DFT results

Al$_3$NAs$_2$ (I$\bar{4}$m2), -1.5% axial strain in the [110] direction by M06-SX → computed smallest direct gap 1.055 eV
Nb3Sb2Te5 (I-43m), (211) surface by r2SCAN (remark: may be polar) → surface energy 0.87 J/m2
Nb4Rh5Zn (P4/mmm) by r2SCAN → mean Bader charge (Nb) 1.07 e, mean Bader charge (Rh) -0.94 e, mean Bader charge (Zn) 0.39 e
Rb$_2$SeBr$_6$ (Fm$\bar{3}$m) by HSE06 → computed band gap 2.34 eV